[r2SCAN] tetragonal lanthanum niobate: conventional cell volume (Z = 4) = 339.8 Å³, volume per atom = 14.16 Å³
[r2SCAN] hexagonal Al3Sc2Zn in P63/mmc: conventional cell volume (12 atoms) = 211.1 Å³, volume per atom = 17.59 Å³
[r2SCAN] tetragonal MgRu2Sc3 in P4/mmm: conventional cell volume = 113.4 Å³, number of formula units Z = 1
[vdW-DF-cx] C15 Fe2Lu in Fd-3m: conventional cell volume = 345.8 Å³, number of atoms in the cell = 24
[EAM (force field)] orthorhombic Co2FePt in Pmmm: conventional cell volume (Z = 1) = 47.24 Å³, volume per atom = 11.81 Å³
[PBEsol] rhombohedral InO3Sc in R3c: conventional cell volume (hexagonal axes, 30 atoms) = 365.9 Å³
[LDA] orthorhombic MoNb2TaW2 in Amm2: conventional cell volume = 193.9 Å³, number of atoms in the cell = 12
[MS2] Re2Al in I4/mmm: conventional cell volume = 84.18 Å³, number of atoms in the cell = 6, volume per atom = 14.03 Å³